[r2SCAN] Ni2Al2Si (No. 164): DOS at E_F = 0.24 per eV per atom